Computed values

## CdNi(SO$_{4}$)$_{2}$ (P$\bar{3}$m1, No. 164)
r²SCAN+U results
mean electron mass: 2.60 m_e

## HoYAg$_{2}$Te$_{4}$ (Cmm2, No. 35)
r²SCAN+rVV10 results
mean electron mass: 0.52 m_e

## FeTiF$_{6}$ (P$\bar{1}$, No. 2)
r²SCAN+U results
mean electron mass: 33.00 m_e

## nitrous oxide (Pnma, No. 62), at 8 GPa
r²SCAN+D3(BJ) results
remark: doubtful
mean electron mass: 2.88 m_e